1. La-Ir-Cu-Ga compound La2Ir3CuGa4 (P-4m2), (110) plane strained biaxially by +1%: optPBE-vdW DOS near EF (about ±0.2 eV) 0.712 states/eV per atom
2. Hf-Co compound Hf2Co (I4/mcm): DFT-r2SCAN bandgap calculated with spin–orbit coupling (SOC) 0.00 eV; vs lab value: Hf2Co (E9_3, Fd-3m): band gap 0 eV (a metal, no gap)
3. Sb3Sc4Te (Cmmm): r2SCAN+rVV10 B0 72 GPa
4. Mo-Co-Al compound MoCo4Al3 (P4/mmm): DFT-PBEsol lowest optical phonon frequency at Γ (imaginary shown as negative) 161.7 cm^-1
5. GeHf2Sb (P63/mmc): DFT-r2SCAN L* 74, CIELAB red-green coordinate a* -3, b* (CIELAB color) 3, C* value in CIELAB color space 4
6. NiPd6Sn (P4/mmm): DFT-r2SCAN total magnetic moment per atom 0.00 Bohr magnetons per atom
7. hafnium zirconium ruthenium telluride (HfZrRu2Te2) (P-4m2): Meep, on r2SCAN with the gap of HSE06 wire-grid polarisation extinction ratio for 365 nm light 51.7 dB, wire grid polarizer transmission (365 nm) 53 %
8. strontium magnesium bromide (Sr2MgBr6) (P21/c): r2SCAN+rVV10 magnitude of e²qQ/h at the Mg site 2.87 MHz, highest-frequency Mg NQR line 0.770 MHz
9. C6H7Br2N (P21/c): r2SCAN+rVV10 ΔE_hull 179 meV atom⁻¹, atomization energy per atom 4.52 eV atom⁻¹, D_calc 2.20 g/cm³
10. Ga5Sb3SnTe (P1): r2SCAN+rVV10 formation energy from the elements -0.19 eV atom⁻¹
11. Fe4Co8AlSi3 (R-3m): DFT-r2SCAN calculated band gap of the insulating spin channel 0.70 eV
12. barium magnesium selenide (BaMg2Se3) (Immm): r2SCAN+rVV10 D_calc 4.48 g/cm³, decomposition energy ΔEd (compound minus competing phases) 34 meV atom⁻¹, atomization energy per atom 4.08 eV atom⁻¹